Computed values

formula & symmetry & theory & result \\
\hline
lead europium iodide PbEu3I8 & P3m1 & r²SCAN+rVV10 shifted to the HSE06 gap & long-wavelength index of refraction 2.01; high-frequency dielectric constant 4.05; n at 589 nm 2.10; zero-frequency electronic birefringence Δn(0) 0.067; 589 nm birefringence 0.102; photon energy at which the direct absorption coefficient reaches 1 μm⁻¹ 2.79 eV \\
C13H9BrF3N & P21/m & r²SCAN+rVV10 shifted to the HSE06 gap & long-wavelength index of refraction 1.83; high-frequency dielectric constant 3.34; n at 589 nm 1.90; zero-frequency electronic birefringence Δn(0) 0.444; 589 nm birefringence 0.533; V-number 16 \\
Rb2Pb2USe6 & C2/m & r²SCAN+rVV10 shifted to the HSE06 gap & long-wavelength index of refraction 2.56; high-frequency dielectric constant 6.57; n at 589 nm 3.05; zero-frequency electronic birefringence Δn(0) 0.400; 589 nm birefringence 0.854; photon energy at which the direct absorption coefficient reaches 1 μm⁻¹ 2.23 eV \\
Na2Mg2P3O9N & P213 & r²SCAN shifted to the HSE06 gap & long-wavelength index of refraction 1.59; high-frequency dielectric constant 2.54; n at 589 nm 1.61; V-number 78; photon energy at which the direct absorption coefficient reaches 1 μm⁻¹ 7.87 eV; calculated absorption threshold measured from the band-gap energy 0.79 eV \\
sodium zinc aluminum fluoride NaZnAlF6 & P-31c & r²SCAN shifted to the HSE06 gap & long-wavelength index of refraction 1.38; high-frequency dielectric constant 1.90; n at 589 nm 1.38; zero-frequency electronic birefringence Δn(0) 0.019; 589 nm birefringence 0.020; V-number 120 \\
potassium thallium bromide K4TlBr5 & I4/m & r²SCAN shifted to the HSE06 gap + spin-orbit coupling & long-wavelength index of refraction 1.75; high-frequency dielectric constant 3.06; n at 589 nm 1.80; zero-frequency electronic birefringence Δn(0) 0.030; 589 nm birefringence 0.046; V-number 20 \\
AcCuIO6 & C2 & r²SCAN shifted to the HSE06 gap & long-wavelength index of refraction 1.85; high-frequency dielectric constant 3.43; n at 589 nm 1.88; zero-frequency electronic birefringence Δn(0) 0.079; 589 nm birefringence 0.095; V-number 35 \\
calcium uranium scandium arsenide Ca3USc2As6 & C2/m & r²SCAN shifted to the HSE06 gap + spin-orbit coupling & long-wavelength index of refraction 3.51; high-frequency dielectric constant 12.3; n at 589 nm 4.23; zero-frequency electronic birefringence Δn(0) 0.344; 589 nm birefringence 0.415; photon energy at which the direct absorption coefficient reaches 1 μm⁻¹ 1.35 eV \\
zinc iron neptunium oxide Zn2FeNpO6 & P-1 & r²SCAN+U shifted to the HSE06 gap & long-wavelength index of refraction 2.19; high-frequency dielectric constant 4.81; n at 589 nm 2.28; zero-frequency electronic birefringence Δn(0) 0.118; 589 nm birefringence 0.142; photon energy at which the direct absorption coefficient reaches 1 μm⁻¹ 3.23 eV \\
C3H9Cl3MnN2O2 & Pca21 & r²SCAN+U+rVV10 shifted to the HSE06 gap & long-wavelength index of refraction 1.64; high-frequency dielectric constant 2.70; n at 589 nm 1.66; zero-frequency electronic birefringence Δn(0) 0.034; 589 nm birefringence 0.037; V-number 45 \\
YGaTeO6 & P-31c & r²SCAN shifted to the HSE06 gap & long-wavelength index of refraction 1.86; high-frequency dielectric constant 3.45; n at 589 nm 1.88; zero-frequency electronic birefringence Δn(0) 0.033; 589 nm birefringence 0.034; V-number 51 \\